Calculated properties

ZnAgTi4 [P4/mmm] | r2SCAN (remark: metallic, and in good metals electrons carry most of the heat) | electronic thermal conductivity by Wiedemann Franz at 300 K: 15 W/(m K) | bulk over shear modulus: 2.09 | longitudinal sound speed: 5.74 km/s | transverse sound speed: 3.10 km/s | mean sound speed: 3.46 km/s | Debye temperature: 405 K | minimum lattice thermal conductivity: 1.0 W/(m K)
rutile RhO2 | r2SCAN (remark: metallic, and in good metals electrons carry most of the heat) | electronic thermal conductivity by Wiedemann Franz at 300 K (PBEsol): 70 W/(m K) | bulk over shear modulus: 2.92 | longitudinal sound speed: 7.21 km/s | transverse sound speed: 3.50 km/s | mean sound speed: 3.93 km/s | Debye temperature: 536 K | minimum lattice thermal conductivity: 1.7 W/(m K)
Al5AgNi4 [P4/mmm] | r2SCAN (remark: metallic, and in good metals electrons carry most of the heat) | electronic thermal conductivity by Wiedemann Franz at 300 K: 100 W/(m K) | bulk over shear modulus: 2.16 | longitudinal sound speed: 6.30 km/s | transverse sound speed: 3.37 km/s | mean sound speed: 3.77 km/s | Debye temperature: 482 K | minimum lattice thermal conductivity: 1.3 W/(m K)
TaMoGa [I4mm] | r2SCAN (remark: metallic, and in good metals electrons carry most of the heat) | electronic thermal conductivity by Wiedemann Franz at 300 K: 16 W/(m K) | bulk over shear modulus: 1.94 | longitudinal sound speed: 5.37 km/s | transverse sound speed: 2.97 km/s | mean sound speed: 3.31 km/s | Debye temperature: 390 K | minimum lattice thermal conductivity: 0.99 W/(m K)